NbSe3 (P2_1/m); PBE; enthalpy of formation: -0.68 eV per atom
Al5C3N (P63mc); r2SCAN; enthalpy of formation: -0.48 eV per atom
Co4SiGe (Pmc21); HSE06 (remark: doubtful: the cell isn't fully relaxed); enthalpy of formation: -0.16 eV per atom
Al2Ni (Fm-3m); PBEsol; enthalpy of formation: -0.44 eV per atom
NiFeSi (P-62m); r2SCAN; enthalpy of formation: -0.35 eV per atom
Zn3Sb2(NH3)12S8·2NH3 (P-1); r2SCAN+rVV10; enthalpy of formation: -0.42 eV per atom
AlAmTeO6 (P-31c); r2SCAN; enthalpy of formation: -2.40 eV per atom
RuAlAcO6 (P-31c); r2SCAN; enthalpy of formation: -2.40 eV per atom
VLiCl3 (C2/m); r2SCAN+U; enthalpy of formation: -1.77 eV per atom
Cu2LuSi2 (I4/mmm); r2SCAN; enthalpy of formation: -0.57 eV per atom
ZrSeTe (P2_1/m); r2SCAN-L (remark: doubtful: it includes the strain energy of another functional's geometry); enthalpy of formation: -1.25 eV per atom
ZnY4Ge3 (P4/mmm); rev-vdW-DF2 (remark: doubtful: it includes the strain energy of another functional's geometry); enthalpy of formation: -0.62 eV per atom
CuTl2Br4 (P4/mmm); r2SCAN+U+rVV10; enthalpy of formation: -0.70 eV per atom
Na6FeF8 (Immm); r2SCAN+U; enthalpy of formation: -2.88 eV per atom
In3AsSb2 (P-4m2); HSE06 (remark: doubtful: it includes the strain energy of another functional's geometry); enthalpy of formation: -0.25 eV per atom
HfZrCu2Ga2 (P-6m2), 2 + 2 superlattice; r2SCAN; enthalpy of formation: -0.46 eV per atom